DFT results

| crystal | space group | system | theory | lowest optical phonon at the zone centre (negative if imaginary) [cm⁻¹] | mean electronic relative permittivity | long-wavelength refractive index (mean over directions) | birefringence (extraordinary less ordinary index) |
|---|---|---|---|---|---|---|---|
| tetragonal sodium cesium niobium oxide (Na2CsNbO4) | I-42m, no. 121 | with the lattice vectors of Na2TlNbO4 | GAM | 94.58 | 2.898 | 1.702 | 0.006 |